Calculated properties

Task: estimate the r²SCAN+rVV10 result for Cr2Se2ICl (space group Pmm2).
Answer: energy above hull 23 meV/atom, cohesive energy 3.55 eV/atom, density 4.83 g/cm³ and formation energy with spin-orbit coupling -0.939 eV/atom

Task: estimate the r²SCAN+rVV10 result for LiUO2(AsO4)·4H2O (space group P4/n).
Answer: energy above hull 0.0 meV/atom, cohesive energy 4.42 eV/atom, density 3.66 g/cm³ and formation energy with spin-orbit coupling -1.670 eV/atom

Task: estimate the r²SCAN+U+rVV10 result for KAgMnBr6 (space group P312).
Answer: energy above hull 94 meV/atom and density 3.98 g/cm³

Q: What does r²SCAN+rVV10 give for KCmNb6Cl18 (space group R3)?
A: The energy above hull is 0.0 meV/atom, the cohesive energy is 4.50 eV/atom, the density is 3.89 g/cm³, the net moment is 7 μB per formula unit and the formation energy with spin-orbit coupling is -1.830 eV/atom.

Task: estimate the r²SCAN result for LiAl(CN2)2 (space group Pbcn).
Answer: energy above hull 0.0 meV/atom, cohesive energy 5.60 eV/atom and density 2.39 g/cm³

Q: What does r²SCAN give for Ba3AlSi2 (space group P21/c)?
A: The energy above hull is 87 meV/atom, the cohesive energy is 3.56 eV/atom and the density is 3.83 g/cm³.

Task: estimate the r²SCAN+rVV10 result for ScI4 (space group P-1).
Answer: energy above hull 57 meV/atom, cohesive energy 3.10 eV/atom, density 4.30 g/cm³ and formation energy with spin-orbit coupling -1.079 eV/atom

Q: What does r²SCAN+rVV10 give for C18H32N8O6PtS4 (space group P-1)?
A: The energy above hull is 190 meV/atom, the cohesive energy is 4.44 eV/atom, the density is 1.94 g/cm³ and the formation energy with spin-orbit coupling is -0.276 eV/atom.

Q: What does r²SCAN give for SrY2Si3O10 (space group P2_1/m)?
A: The energy above hull is 9 meV/atom, the cohesive energy is 6.71 eV/atom and the density is 4.01 g/cm³.

Task: estimate the r²SCAN result for Tl6OsF12 (space group P-1).
Answer: energy above hull 56 meV/atom, cohesive energy 3.59 eV/atom, density 7.33 g/cm³ and formation energy with spin-orbit coupling -1.892 eV/atom

Q: What does r²SCAN+U give for NaUI4Cl2 (space group C2)?
A: The energy above hull is 56 meV/atom and the density is 4.34 g/cm³.

Q: What does r²SCAN+U give for BFN (Ba2FeNbO6) (space group Fm-3m)?
A: The energy above hull is 0.0 meV/atom and the density is 6.44 g/cm³.